Compound  Space group  System  Method  Result
monoclinic AgGe2P3  Cc, No. 9  -  PET-MAD-S 1.6 (machine-learned potential)  volume 21 Å³ per atom
Na2CaHfH8  I-4  -  r²SCAN  mean electron effective mass 0.92 electron masses
monoclinic Ca6Fe2Sn7  C2/m, No. 12  -  r²SCAN  states at Fermi level with spin-orbit coupling 0.31 per eV per atom
tetragonal AgCd2AlTe4 (101) surface  I-42m, No. 121  terminated by half a layer of Ag over Te  r²SCAN+rVV10  outer atoms move out from slab middle (Ag) -1.21 Å